Calculated properties

Formula, Symmetry, Method, Magnetic moment per formula unit [μB]
YbBi₂O₄I, P4/mmm, r2SCAN meta-GGA, 0.00
germanium(II) sulfide, Pmc2₁, r2SCAN meta-GGA, 0.00